DFT results

TaMnNi6 (P4/mmm) by DFT (r2SCAN) -> stiffness matrix element C11 365 GPa, stiffness matrix element C12 92.6 GPa, stiffness matrix element C13 170 GPa, stiffness matrix element C33 300 GPa, stiffness matrix element C44 140 GPa, stiffness matrix element C66 63.7 GPa
Cd2Si2As3P (C2) by DFT (r2SCAN) -> stiffness matrix element C44 45.9 GPa, stiffness matrix element C55 30.3 GPa, stiffness matrix element C66 49.9 GPa, stiffness matrix element C15 -16.4 GPa, stiffness matrix element C25 2.7 GPa, stiffness matrix element C35 9.1 GPa
MgMn2Si4O12 (C2) by r²SCAN+U and HSE06 -> stiffness matrix element C11 234 GPa, stiffness matrix element C12 97.8 GPa, stiffness matrix element C13 82.8 GPa, stiffness matrix element C22 213 GPa, stiffness matrix element C23 81.5 GPa, stiffness matrix element C33 275 GPa
CuCr2(P2O7)2 (P2_1/c) by r²SCAN+U -> stiffness matrix element C44 41.6 GPa, stiffness matrix element C55 47.3 GPa, stiffness matrix element C66 74.1 GPa, stiffness matrix element C15 -19.2 GPa, stiffness matrix element C25 -3.7 GPa, stiffness matrix element C35 -15.3 GPa
NaGdO2 (I4_1/amd) by DFT (r2SCAN) -> stiffness matrix element C11 220 GPa, stiffness matrix element C12 94.0 GPa, stiffness matrix element C13 65.8 GPa, stiffness matrix element C33 97.9 GPa, stiffness matrix element C44 58.3 GPa, stiffness matrix element C66 70.9 GPa
Nb5Pt3 (Cmmm) by DFT (r2SCAN) -> stiffness matrix element C44 92.0 GPa, stiffness matrix element C55 107 GPa, stiffness matrix element C66 115 GPa
Cu3Rh3S8 (R-3m) by DFT (r2SCAN) -> stiffness matrix element C11 159 GPa, stiffness matrix element C12 91.0 GPa, stiffness matrix element C13 91.4 GPa, stiffness matrix element C33 142 GPa, stiffness matrix element C44 25.8 GPa, stiffness matrix element C14 -0.8 GPa
Tl2Ge2S5 (C2/c) by r²SCAN+rVV10 -> stiffness matrix element C11 34.4 GPa, stiffness matrix element C12 20.4 GPa, stiffness matrix element C13 15.4 GPa, stiffness matrix element C22 33.3 GPa, stiffness matrix element C23 12.8 GPa, stiffness matrix element C33 35.4 GPa
ordered Mg1.5Zn0.5Rh (Cmmm) by DFT (r2SCAN) (remark: elastically unstable) -> stiffness matrix element C44 82.2 GPa, stiffness matrix element C55 78.9 GPa, stiffness matrix element C66 -4.5 GPa
ScHf3Ni4 (Pm) by DFT (r2SCAN) -> stiffness matrix element C44 63.0 GPa, stiffness matrix element C55 25.1 GPa, stiffness matrix element C66 59.9 GPa, stiffness matrix element C15 2.1 GPa, stiffness matrix element C25 2.6 GPa, stiffness matrix element C35 4.5 GPa
Ni2RhSb (P4/mmm) by DFT (r2SCAN) -> stiffness matrix element C11 307 GPa, stiffness matrix element C12 158 GPa, stiffness matrix element C13 149 GPa, stiffness matrix element C33 281 GPa, stiffness matrix element C44 99.3 GPa, stiffness matrix element C66 82.5 GPa
V2Mo2Al (C2/m) by DFT (r2SCAN) -> stiffness matrix element C44 74.5 GPa, stiffness matrix element C55 86.3 GPa, stiffness matrix element C66 65.2 GPa, stiffness matrix element C15 7.2 GPa, stiffness matrix element C25 -2.3 GPa, stiffness matrix element C35 -18.5 GPa
CH3N2ORb (Pbca) by r²SCAN+rVV10 -> stiffness matrix element C44 14.0 GPa, stiffness matrix element C55 14.6 GPa, stiffness matrix element C66 16.8 GPa
Sc4Ni2InSi4 (C2/m) by DFT (r2SCAN) -> stiffness matrix element C44 95.1 GPa, stiffness matrix element C55 62.1 GPa, stiffness matrix element C66 87.1 GPa, stiffness matrix element C15 -13.4 GPa, stiffness matrix element C25 5.3 GPa, stiffness matrix element C35 11.3 GPa
LiMnO4·3H2O (P6_3mc) by r²SCAN+rVV10 and r²SCAN -> stiffness matrix element C11 65.0 GPa, stiffness matrix element C12 24.1 GPa, stiffness matrix element C13 12.4 GPa, stiffness matrix element C33 38.0 GPa, stiffness matrix element C44 13.5 GPa
C5NCl5 (Pc) by r²SCAN+rVV10 -> stiffness matrix element C44 8.1 GPa, stiffness matrix element C55 9.8 GPa, stiffness matrix element C66 13.5 GPa, stiffness matrix element C15 1.4 GPa, stiffness matrix element C25 -1.8 GPa, stiffness matrix element C35 6.2 GPa